First-principles data

wurtzite indium antimonide (P6_3mc, #186) by PET-OMAD-S (machine-learned potential) => unit cell volume 138.4 Å³, number of formula units Z 2
vanadium ditelluride (Pa-3, #205) by r²SCAN+rVV10 => conventional cell volume (12 atoms) 307.9 Å³, volume per atom 25.66 Å³
ScInTa2O8 (P2, #3) by SevenNet-l3i5 (machine-learned potential) => conventional cell volume (12 atoms) 147.2 Å³
Ti4CN3 (R-3m, #166) by PET-OMAD-S (machine-learned potential) => unit cell volume (hexagonal axes) 226.1 Å³, number of formula units Z 3
Cr3Al (Pm-3n) by GGA-PBEsol => cell volume V 93.74 Å³, number of formula units Z 2, volume per atom 11.72 Å³
MgPbCSe (R3m, #160) by GGA-PBEsol => volume of the conventional unit cell (hexagonal axes, Z = 3) 272.1 Å³
RbYTe2 (P6_3/mmc, #194) by GGA-PBEsol => cell volume 287.2 Å³, number of formula units Z 2
two-layer pseudowollastonite (calcium metasilicate) by r²SCAN => cell volume V 792.0 Å³, number of formula units Z 12
Sc6ZrTiO2 (Cm) by HSE => unit cell volume (20 atoms) 372.8 Å³
galena (lead sulfide) (Fm-3m, #225) by r²SCAN => cell volume 213.2 Å³, number of atoms in the cell 8
K4Ta3NbO12 (Im-3m, #229) by HSE => volume of the conventional unit cell 506.6 Å³, number of formula units Z 2, volume per atom 12.67 Å³
K2CuSbCl6 (Fm-3m, #225) by GGA-PBEsol => conventional cell volume 1042 Å³, number of atoms in the cell 40, volume per atom 26.05 Å³
digallium pentatelluride (I4/m, #87) by GGA-PBEsol => unit-cell volume 421.9 Å³, number of atoms in the cell 14, volume per atom 30.13 Å³
L11 PdPt (R-3m, #166) by GGA-PBEsol => unit cell volume (hexagonal axes, 6 atoms) 88.41 Å³
AuPF6 (Fm-3m, #225) by GGA-PBEsol => unit cell volume 559.0 Å³, number of formula units Z 4, volume per atom 17.47 Å³
tetragonal CuZr2 by SevenNet-0 (machine-learned potential) => unit-cell volume (Z = 2) 116.9 Å³, volume per atom 19.49 Å³